LaIr2GeAs (P4/nmm, #129) by r2SCAN -> compression modulus 162 GPa
Mn3CoRh2As3 (Amm2, #38) by r2SCAN -> compression modulus 124 GPa
Sn2MoF8 (P-1) by r2SCAN+U+rVV10 -> compression modulus 23 GPa
BaPtF6 (barium hexafluoroplatinate(IV)) (R-3, #148) by r2SCAN -> compression modulus 45 GPa
NiRhCu6 (P4/mmm, #123) by r2SCAN -> compression modulus 183 GPa
C15H11ClO2 (P-1, #2) by r2SCAN+rVV10 -> compression modulus 15 GPa
Zr26PtP27 (Fm-3m, #225) by r2SCAN -> compression modulus 141 GPa
Ni6BSn2 (Fm-3m) by PBEsol -> compression modulus 189 GPa
AgMgInS3 (Cm) by PBEsol -> compression modulus 60 GPa
Ta2Ni4Zn3 (P-3m1) by r2SCAN -> compression modulus 191 GPa
Sc2GaVO6 (Ibca) by r2SCAN+U -> compression modulus 197 GPa
K3CS3Cl (R-3c, #167) by r2SCAN -> compression modulus 17 GPa
NaCl-type calcium monotelluride by revPBE -> compression modulus 34 GPa; vs measured: bulk modulus = 42 GPa (NaCl type, mean cation polyhedral modulus, equals crystal's by symmetry)
InGaTeO6 (P321) by r2SCAN+rVV10 -> compression modulus 185 GPa
FeTiTaO6 (P42nm, #102) by r2SCAN+U -> compression modulus 227 GPa
AgCd2AlSe4 (I-42m, #121) by LDA -> compression modulus 64 GPa